Simulation summary

crystal & symmetry & functional & remark & result \\
\hline
cubic Ba₂MnTeO₆ & Fm-3m & PBEsol & not the ground state & unit cell volume (40 atoms) 544.7 Å³ \\
orthorhombic Y₂GaAs & Cmcm & r2SCAN & - & unit cell volume 392.6 Å³; number of atoms in the cell 16; volume per atom 24.54 Å³ \\